## SrTi2O5 [Cmcm]
r2SCAN results
isochoric heat capacity (50 K): 23.2 J/(mol K)
isochoric heat capacity (100 K): 60.8 J/(mol K)
isochoric heat capacity (200 K): 121.6 J/(mol K)
isochoric heat capacity (298 K): 153.6 J/(mol K)
isochoric heat capacity (600 K): 185.6 J/(mol K)
isochoric heat capacity (1000 K): 194.4 J/(mol K)